* Zr₂Pd₂InSb [#122], electrons in the conduction band: HSE06 + SOC highest power factor over relaxation time (300 K) 13 ×10¹⁰ W/(m K² s), highest power factor over relaxation time (600 K) 32 ×10¹⁰ W/(m K² s), highest power factor over relaxation time (900 K) 53 ×10¹⁰ W/(m K² s)
* Nb₃NiAl₂N [#227]: r²SCAN formation energy -0.8 eV/atom